Calculated properties

Q: What does PBEsol with the coupling to phonons give for NiZnGa [P42/mmc]?
A: The Sommerfeld coefficient is 3.40 mJ/(mol K²).